DFT results

r2SCAN run on LaIrAl4 (#63) finished: bandwidth of hyperbolic dispersion = 0.00 eV, mean imaginary part of the interband dielectric function from 800 to 2500 nm = 40
r2SCAN run on Sr3Au2 (#127) finished: bandwidth of hyperbolic dispersion = 0.00 eV, mean imaginary part of the interband dielectric function from 800 to 2500 nm = 37
r2SCAN run on In2Ga (#12) finished: bandwidth of hyperbolic dispersion = 0.00 eV, mean imaginary part of the interband dielectric function from 800 to 2500 nm = 61
r2SCAN run on Ta2Co3P (#194) finished: bandwidth of hyperbolic dispersion = 0.00 eV, mean imaginary part of the interband dielectric function from 800 to 2500 nm = 50